the interface between a-GeO2 and 4H-SiC was studied in r²SCAN with hybrid band edges (remark: a learned potential made the glass), where its valence band step from GeO2 to 4H-SiC equals 3.45 eV.
Within r²SCAN with hybrid band edges, the interface between a-Ba2Ta2O7 and gallium nitride (remark: a learned potential made the glass) is found to have a valence band step from Ba2Ta2O7 to GaN of 1.17 eV.
Within r²SCAN with hybrid band edges, the interface between a-Sc0.7Y0.3O1.5 and gallium nitride (remark: a learned potential made the glass) is found to have a valence band step from Sc0.7Y0.3O1.5 to GaN of 1.092 eV.
Within r²SCAN with HSE06 band edges, a film of largely disordered LaY on a-ZrO2, interfacial oxygen 7 nm⁻² (remark: a learned potential made the glass; doubtful) is found to have a p-type SBH of 4.436 eV.
Within r²SCAN+rVV10 with HSE06 band edges, TbZn(110) on top of tin monosulfide (100) (remark: this method failed a lab check: a barrier's change between two metals on one substrate; 4f levels left out) is found to have a p-type SBH of 1.00 eV.
Within r²SCAN with HSE06 band edges, a film of RuW on a-SiO2 (remark: a learned potential made the glass; doubtful) is found to have a p-type SBH of 5.12 eV.
Within r²SCAN+rVV10 with HSE06 band edges, sodium(110) on top of bismuth selenide (0001) (remark: this method failed a lab check: a barrier's change between two metals on one substrate) is found to have a p-type SBH of 1.46 eV.
Within r²SCAN+rVV10 with HSE06 band edges, vanadium nitride (100) on top of lead sulfide (100), lattice match 2 (remark: this method failed a lab check: a barrier's change between two metals on one substrate) is found to have a p-type SBH of 0.606 eV.